Crystal & Symmetry & Theory & Remark & Result \\
\hline
tetragonal Y$_{3}$CBi & P4/mbm, #127 & PET-OMAD-S (machine-learned potential) & doubtful & unit-cell volume (10 atoms) 229.4 Å³ \\
tetragonal CoSn$_{2}$ & I4/mcm, #140 & r²SCAN+rVV10 & - & unit-cell volume 215.3 Å³; number of formula units Z 4; volume per atom 17.94 Å³ \\
AgNbO3 & P4mm & hybrid DFT (HSE06) & - & unit-cell volume (Z = 1) 62.39 Å³; volume per atom 12.48 Å³ \\
orthorhombic BaLaAuTe$_{3}$ & Cmcm, #63 & MACE-MPA-0 (machine-learned potential) & - & unit-cell volume 831.5 Å³; number of formula units Z 4; volume per atom 34.64 Å³ \\
orthorhombic CoPdNi$_{4}$Si$_{12}$ & Cmmm, #65 & DFT (r2SCAN) & - & unit-cell volume 479.9 Å³; number of atoms in the cell 36 \\
orthorhombic SrCaAgN & Cmcm, #63 & SevenNet-l3i5 (machine-learned potential) & - & unit-cell volume 371.2 Å³; number of formula units Z 4 \\
cubic HgS & Pm$\bar{3}$n, #223 & DFT (r2SCAN) & - & unit-cell volume (12 atoms) 387.8 Å³ \\
monoclinic Zn$_{3}$Sb$_{2}$S$_{2}$Cl$_{8}$ & C2/m, #12 & DFT-PBEsol & - & unit-cell volume (Z = 2) 696.2 Å³ \\
Ge3SeTe2 & C2/m & DFT-PBEsol & - & unit-cell volume 581.5 Å³; number of formula units Z 4; volume per atom 24.23 Å³ \\
rhombohedral ThNF & R$\bar{3}$m, #166 & SevenNet-0 (machine-learned potential) & - & unit-cell volume (hexagonal axes, Z = 6) 284.7 Å³ \\
trigonal MoSSe & P$\bar{3}$m1, #164 & PET-MAD-S 1.6+D3(BJ) (machine-learned potential) & - & unit-cell volume 230.2 Å³; number of atoms in the cell 12 \\
high-temperature tetragonal NbPO$_{5}$ & - & DFT (r2SCAN) & - & unit-cell volume 169.1 Å³; number of formula units Z 2; volume per atom 12.08 Å³ \\